Within r2SCAN, for the best-conducting or the mean polarisation, orthorhombic Nb2ZrC (Cmmm, No. 65) (remark: above a zero of ε1 at 1.43 eV that is too damped to count) is found to have a lowest plasmon energy (best-conducting or mean polarization) of 18.83 eV.